Ag4BaMg2Sr5 (I4/mmm) by PET-MAD-S 1.6 (machine-learned potential) → unit cell volume 777.3 Å³, number of atoms in the cell 24, volume per atom 32.39 Å³
InAl2N3 (Immm) by PET-MAD-S 1.6 (machine-learned potential) → cell volume V (Z = 2) 117.0 Å³
CoFe23S47Sb (Pm) by r²SCAN → volume of the unit cell 982.1 Å³, number of formula units Z 1, volume per atom 13.64 Å³
dicesium lithium hexacyanochromate(III) (Cs2LiCr(CN)6) (P21/c) by r²SCAN → unit cell volume (Z = 2) 612.8 Å³
O5SnW (Pm) by PET-MAD-S 1.6 (machine-learned potential) → unit-cell volume 94.13 Å³, number of atoms in the cell 7
AlCaOSc2 (P4/mmm) by HSE06 → cell volume (Z = 1) 91.50 Å³
LaCu3S3 (R-3c) by HSE06+D3 → unit-cell volume (hexagonal axes, 42 atoms) 705.6 Å³
GaB3SbP3 (R3m) by PBEsol → cell volume (hexagonal axes, Z = 3) 360.4 Å³
CuHg2InTe4 (Cm) by mBEEF → unit cell volume (Z = 2) 518.3 Å³
fct CoPt by SevenNet-0 (machine-learned potential) → unit cell volume 27.16 Å³, number of atoms in the cell 2, volume per atom 13.58 Å³
epsilon-vanadyl phosphate (Cc) by r²SCAN+rVV10 → unit-cell volume 317.5 Å³, number of atoms in the cell 28, volume per atom 11.34 Å³
GaY (Cmcm) by r²SCAN → conventional cell volume (Z = 4) 191.1 Å³
As4Na4PdPt (C2/m) by PBEsol → volume of the unit cell 441.1 Å³, number of atoms in the cell 20
CoCu6O4 (P42/nmc) by PBE+U → unit cell volume 266.2 Å³, number of atoms in the cell 22
AsGa2Sb (P3m1) by MS1 → volume of the conventional unit cell 207.9 Å³, number of atoms in the cell 8
B2InKN2 (P-3m1) by r²SCAN → unit cell volume (24 atoms) 521.8 Å³